Computed values

Within r2SCAN+rVV10, NaCu₄Se₄ [P4/mmm] is found to have a magnetization M of 0.00 μ_B/atom.

Within r²SCAN, ThGeTe [I4/mmm] is found to have a magnetization M of 0.00 μ_B/atom.

NaBa2FeS4 [P-1] was studied in r²SCAN, where its magnetization M equals 0.00 μ_B/atom.

CaYO(BO₃) [Pnma] was studied in r²SCAN, where its magnetization M equals 0.00 μ_B/atom.

Lu₂Ni₂Sn [Immm] was studied in r²SCAN, where its magnetization M equals 0.00 μ_B/atom.

Within r²SCAN, Na₄Bi₂HgO₈ [P2] is found to have a magnetization M of 0.00 μ_B/atom.

Within r2SCAN+rVV10, CaAg₂Te₂ [P3̄m1] is found to have a magnetization M of 0.00 μ_B/atom.

Within r²SCAN, SrPdH2 [P4/mbm] is found to have a magnetization M of 0.00 μ_B/atom.

LiMnGeF₇ [P3̄] was studied in r2SCAN+rVV10, where its magnetization M equals 0.00 μ_B/atom.

Within r²SCAN, RbNaCd₃O₄ [Cm] is found to have a magnetization M of 0.00 μ_B/atom.

Within PBE, LiBa₂CuAs₂ [P6̄m2] is found to have a magnetization M of 0.00 μ_B/atom.

Within vdW-DF-cx, TlCuO₂ [Cmcm] is found to have a magnetization M of 0.00 μ_B/atom.

Within r²SCAN, RbB₂O₃F [P3] is found to have a magnetization M of 0.00 μ_B/atom.

Within PBEsol, CaNbO3(OH) [P21] is found to have a magnetization M of 0.00 μ_B/atom.

MnRhPd [I4mm] was studied in r²SCAN, where its magnetization M equals 0.00 μ_B/atom.

La₂Ni₃Rh [R3̄m] was studied in PBE, where its magnetization M equals 0.00 μ_B/atom.

TaNiSi [P6̄2m] was studied in r²SCAN, where its magnetization M equals 0.00 μ_B/atom.

Within r2SCANh, Sr₂CaGeH₂ [Cmcm] is found to have a magnetization M of 0.00 μ_B/atom.

Within r²SCAN, Li₃Hg₃Nb₂O₄ [P3̄m1] is found to have a magnetization M of 0.00 μ_B/atom.

MoBeB [P6₃/mmc] was studied in PBEsol, where its magnetization M equals 0.00 μ_B/atom.

Li3V3O8 [R-3m] was studied in r2SCAN+U, where its magnetization M equals 0.14 μ_B/atom.

MgAlGe [Pnma] was studied in r²SCAN, where its magnetization M equals 0.00 μ_B/atom.

KNbSiO₅ [P4₁] was studied in r²SCAN, where its magnetization M equals 0.00 μ_B/atom.

Within r²SCAN, Sm3MnFe2O9 [P1] (remark: 4f moments left out; the magnetic order is undecided) is found to have a magnetization M of 0.23 μ_B/atom.

BaSr₃Sb₂O [I4mm] was studied in r²SCAN, where its magnetization M equals 0.00 μ_B/atom.

TaO₂I [Cmcm] was studied in optB86b-vdW, where its magnetization M equals 0.00 μ_B/atom.

Within r2SCAN+rVV10, ReF₄ (rhenium tetrafluoride) [P4₂/mnm] is found to have a magnetization M of 0.00 μ_B/atom.

CaIrIn₂ [Cmcm] was studied in r²SCAN, where its magnetization M equals 0.00 μ_B/atom.

Within r²SCAN, Ca₂Al₂O₅ (dicalcium aluminate) [Ima2] is found to have a magnetization M of 0.00 μ_B/atom.

Co2Pt3Ni3 [Pmmm] was studied in PBE, where its magnetization M equals 0.87 μ_B/atom.

Within r²SCAN, KBaRh₄As₄ [Cmmm] is found to have a magnetization M of 0.00 μ_B/atom.

RhCu [P6̄m2] was studied in r²SCAN (remark: doubtful), where its magnetization M equals 0.32 μ_B/atom.